Computed values

DFT-r2SCAN gives the nitrogen interstitial (N_i) in cubic MnCo7 (No. 225) a binding energy E_b of one inserted N atom of -0.53 eV, a relaxation volume of one N interstitial of 6.2 Å3 and a net cell magnetic moment change ΔM for one added N atom of -1.2 μB.